Simulation summary

With r²SCAN, we obtain for Sc8C3NS3 in R-3m a nearest-neighbour bond length d(Sc–C) of 2.31 angstrom, a nearest-neighbour bond length d(Sc–N) of 2.32 angstrom and a nearest-neighbour bond length d(Sc–S) of 2.60 angstrom.

Calculations on HfPd6Sb (hafnium palladium antimonide) in P4/mmm with r²SCAN yield a smallest palladium–palladium separation d_min of 2.78 angstrom, a nearest-neighbour bond length d(Hf–Pd) of 2.79 angstrom and a nearest-neighbour bond length d(Pd–Sb) of 2.84 angstrom.

With r²SCAN, we obtain for V2Fe4Al3 intermetallic in P-3m1 a nearest-neighbour bond length d(V–Fe) of 2.41 angstrom, a smallest iron–iron separation d_min of 2.44 angstrom and a nearest-neighbour bond length d(Fe–Al) of 2.45 angstrom.

With r²SCAN, we obtain for HfZr3Bi2 in Cmmm a nearest-neighbour bond length d(Zr–Bi) of 3.01 angstrom and a nearest-neighbour bond length d(Hf–Zr) of 3.14 angstrom.